When krypton (R-3m) is calculated with LDA (VWN) (remark: doubtful: it includes the strain energy of another functional's geometry), the ΔE vs. FCC is 3.80 meV/atom.